{"formula": "rhombohedral Ni3C (nickel carbide)", "sg": "#167", "case": "wavelength: 633, thickness: 10", "xc": "PBEsol", "mean absorption cross section per unit volume of a small sphere in water at wavelengths from 400 to 700 nm [μm² per μm³]": 15.5, "mean absorption cross section per unit volume of a small sphere in water at wavelengths from 700 to 1350 nm [μm² per μm³]": 5.9, "mean imaginary relative permittivity ε″ due to interband transitions in the 800–2500 nm range": 37.1}